Computed values

With r²SCAN+rVV10 shifted to the HSE06 gap, we obtain for C4H5N3O5 (No. 2) a refractive index at 589 nm (at 39° from c) of 1.45, a refractive index at 589 nm (at 23° from a) of 1.93 and a refractive index at 589 nm (at 53° from b) of 2.12.